Calculated properties

With DFT-PBEsol, we obtain for wurtzite cadmium monosulfide (P63mc, No. 186) a lowest optical-branch frequency at the BZ center (negative for an imaginary mode) of 44.08 cm⁻¹, a directionally averaged lattice thermal conductivity κL at 300 K of 14.20 W m-1 K-1, a lattice contribution to the thermal conductivity normal to the c axis at 300 K of 13.96 W m-1 K-1, a lattice thermal conductivity κL along c at 300 K of 14.68 W m-1 K-1 and a Tr(κL)/3 at 300 K with zero isotopic mass variance of 14.95 W m-1 K-1. Experimentally, it has a thermal conductivity of 20 W/(m K) (300 K, approximate), a thermal conductivity of 14 W/(m K) (greenockite, in the basal plane) and a thermal conductivity of 0.2 W/(cm K) (wurtzite, along c).
Calculations on Cu2AlBSe4 (I-4, No. 82) (uniaxial strain ε = +1.5% along [001]) with hybrid DFT (HSE06) yield a lowest optical-branch frequency at the BZ center (negative for an imaginary mode) of 67.96 cm⁻¹.
With hybrid DFT (HSE06), we obtain for HfPtZn2 (Fm-3m) a lowest optical-branch frequency at the BZ center (negative for an imaginary mode) of 75.42 cm⁻¹.
With hybrid DFT (HSE06), we obtain for spinel nickel orthogermanate (under biaxial strain of +2% in the (001) plane) a lowest optical-branch frequency at the BZ center (negative for an imaginary mode) of 150.0 cm⁻¹.
Calculations on TaZnAl2 (I-4m2, No. 119) with PET-OMat-S (machine-learned potential) yield a lowest optical-branch frequency at the BZ center (negative for an imaginary mode) of 127.2 cm⁻¹.
With PET-MAD-S 1.6 (machine-learned potential), we obtain for TiPd2Sn (I4/mmm, No. 139) a lowest optical-branch frequency at the BZ center (negative for an imaginary mode) of 99.11 cm⁻¹.
Calculations on Ga3Al2AsSb4 (R3m, No. 160) (uniaxial strain ε = -2.4% along [0001]) with DFT-PBEsol yield a lowest optical-branch frequency at the BZ center (negative for an imaginary mode) of 32.05 cm⁻¹.
Calculations on K2ThBr6 (P-31m, No. 162) (uniaxial strain ε = -1% along [11-20]) with HSE06+D3(BJ) yield a lowest optical-branch frequency at the BZ center (negative for an imaginary mode) of -29.15 cm⁻¹.